Ni3P2 (space group P-4m2) | HSE06 | cell volume V (5 atoms): 59.27 Å³
FeTaTe4 (space group P2/m) | LDA | unit cell volume (Z = 1): 142.4 Å³
AlAuLa (space group Imm2) | r2SCAN | conventional cell volume (12 atoms): 284.6 Å³ | volume per atom: 23.72 Å³
GaPt2Ti2Sb (space group I-42d) | r2SCAN | unit cell volume (24 atoms): 450.2 Å³
ZnCuMo (space group P4mm) | AM05 | conventional cell volume: 80.11 Å³ | number of atoms in the cell: 6 | volume per atom: 13.35 Å³
AgKF2 (space group P6_3/mmc) | PET-MAD-S 1.6 (machine-learned potential) | conventional cell volume (Z = 2): 131.8 Å³ | volume per atom: 16.48 Å³
PdSrAs2 (space group Cmcm) | r2SCAN+rVV10 | conventional cell volume: 381.6 Å³ | number of formula units Z: 4 | volume per atom: 23.85 Å³
Rb3CaH5 (space group P4/mmm) | r2SCAN | volume of the unit cell (Z = 1): 204.8 Å³
chalcopyrite CdSiAs2 | PBEsol | unit cell volume (16 atoms): 378.5 Å³
Cu2GeSe3 (space group Pmm2) | r2SCAN | cell volume: 262.3 Å³ | number of formula units Z: 2
V3SbO10 (space group P4/n) | r2SCAN+rVV10 | cell volume V: 323.1 Å³ | number of formula units Z: 2
AcSbS3 (space group P2_1/c) | r2SCAN+rVV10 | volume of the unit cell: 2037 Å³ | number of atoms in the cell: 80
In9B (space group P-31m) | r2SCAN | cell volume V (Z = 1): 246.6 Å³
RbY21Ni14Si14Cl14 (space group R-3) | r2SCAN+rVV10 | volume of the conventional unit cell (hexagonal axes): 4451 Å³ | number of formula units Z: 3
AlIn3As2Sb2 (space group Cmm2) | SevenNet-l3i5 (machine-learned potential) | conventional cell volume: 499.5 Å³ | number of formula units Z: 2
Rh5Ti (space group Cmmm) | PBEsol | conventional cell volume (12 atoms): 164.0 Å³
CuTaSi2 (space group P4/nmm) | r2SCAN | unit-cell volume (8 atoms): 111.0 Å³ | volume per atom: 13.87 Å³
GeSb2STe3 (space group R3m) | LDA | unit cell volume (hexagonal axes, 21 atoms): 576.8 Å³
GeS2 (space group P4_2/nmc) | RPBE+D3 | unit cell volume: 139.1 Å³ | number of formula units Z: 2
Sr3ICl5 (space group R3m) | HSE06+D3 | volume of the unit cell (hexagonal axes, Z = 3): 816.8 Å³
ordered Ge0.5Si0.5O2 (space group C2) | MACE-MPA-0 (machine-learned potential) | unit cell volume (24 atoms): 395.7 Å³ | volume per atom: 16.49 Å³
Fe5GaAl4 (space group P4/mmm) | MACE-MPA-0 (machine-learned potential) | unit-cell volume: 118.5 Å³ | number of atoms in the cell: 10 | volume per atom: 11.85 Å³
In2RuFeSc2 (space group Amm2) | r2SCAN+rVV10 | unit cell volume (12 atoms): 209.9 Å³
Au2Cs2I3Cl3 (space group Fmm2) | BLYP+D3 | unit-cell volume (40 atoms): 1600 Å³
Ca2Sb2O7 (space group P21) | r2SCAN | volume of the unit cell: 564.8 Å³ | number of formula units Z: 4
ZnKSH (space group R-3m) | MS0 | cell volume V (hexagonal axes, 24 atoms): 474.0 Å³ | volume per atom: 19.75 Å³
ordered Mg0.5Cd0.5Te (space group Cm) | r2SCAN | unit-cell volume (16 atoms): 552.0 Å³
KLi2LuSb2 (space group C2/m) | PBEsol | unit cell volume (12 atoms): 312.3 Å³
ZrVCu2Ga4 (space group P4mm) | PET-OMat-S (machine-learned potential) | unit cell volume: 124.8 Å³ | number of atoms in the cell: 8
ordered Ba0.5Sr0.5At2 (space group Pm) | r2SCAN+rVV10 | unit cell volume: 287.9 Å³ | number of atoms in the cell: 6
LaNbF7 (space group P1) | r2SCAN+rVV10 | unit-cell volume (18 atoms): 237.6 Å³ | volume per atom: 13.20 Å³
Zn3Au4 (space group I4/mmm) | HSE06 | cell volume V (14 atoms): 229.4 Å³